Simulation summary

| crystal | space group | system | method | remark | formation energy [eV/atom] |
|---|---|---|---|---|---|
| LiAl3B8 | P6/mmm | - | DFT-r2SCAN | - | -0.2 |
| monoclinic Ni3Pt2Si2 | C2/m | - | DFT-r2SCAN | - | -0.5 |
| tetragonal AgIn4 | I4_1/a | - | BEEF-vdW | doubtful: it includes the strain energy of another functional's geometry | 0.1 |
| orthorhombic EuAg5In | Pnma | - | DFT-r2SCAN | - | -0.2 |
| Ta2Rh2Cu2Ni3Pt3 | R3m | 1 + 1 superlattice | PET-OMat-S (machine-learned potential) | - | -0.2 |
| tetragonal FeCo14Ge | P4/mmm | - | DFT-r2SCAN | - | 0.0 |
| Na3Fe3(PO4)4 | C2/c | - | r²SCAN+U | - | -2.3 |
| FeNiF6 | R-3 | - | DFT-PBEsol | - | -1.8 |
| trigonal InSbSSe2 | P3m1 | - | rVV10 | - | -0.4 |
| monoclinic Ba2Ag2Se3 | C2/m | - | DFT (LDA) | doubtful: it includes the strain energy of another functional's geometry | -1.2 |
| tetragonal BaNd2ZnO5 | I4/mcm | - | r²SCAN+rVV10 | - | -3.1 |
| rhombohedral MnTi2(PO4)3 | R-3c | - | r²SCAN+U | - | -2.8 |